With r²SCAN+rVV10, we obtain for Ba5SnS6 [C2/m] an elastic constant (C44) of 36.3 GPa, an elastic constant (C55) of 36.4 GPa, an elastic constant (C66) of 26.3 GPa, an elastic constant (C15) of -13.9 GPa, an elastic constant (C25) of 13.4 GPa and an elastic constant (C35) of -0.1 GPa.
Calculations on Zn3Fe3(AsO4)4 [P21/c] with r²SCAN+U yield a bulk over shear modulus of 2.17, a longitudinal sound speed of 4.74 km/s, a transverse sound speed of 2.54 km/s, a mean sound speed of 2.83 km/s, a Debye temperature of 363 K and a minimum lattice thermal conductivity of 1.0 W/(m K).
With r²SCAN+SOC, we obtain for NaVN2 [I-42d] a valence spin splitting of 0.00 meV and a conduction spin splitting of 0.00 meV.
With r2SCAN, we obtain for Ba2LaCu4O8 [Cmmm] a largest spin moment within a sphere of 0.49 μB.
With r2SCAN, we obtain for Sr3PdAu3 [C2/m] a volume of 27.5 Å³ per atom.
With HSE06, we obtain for interstitial Sn in tetragonal SrSnO3 [I4/mcm] (remark: further charges may be stable) a transition level above valence band (+4/+2) of 2.15 eV, a transition level below conduction band (+4/+2) of 1.33 eV, a transition level above valence band (+2/+1) of 3.43 eV, a transition level below conduction band (+2/+1) of 0.05 eV, a transition level above valence band (+1/0) of 3.47 eV and a transition level below conduction band (+1/0) of 0.01 eV.
Calculations on CaYPtGa [Amm2] with r2SCAN yield a formation energy of -0.88 eV per atom.
Calculations on ScNiSi2 [Immm] with r2SCAN yield a colour CIELAB (L*) of 76, a colour CIELAB (a*) of 0.00, a colour CIELAB (b*) of 0.00 and a colour CIELAB (C*) of 0.00.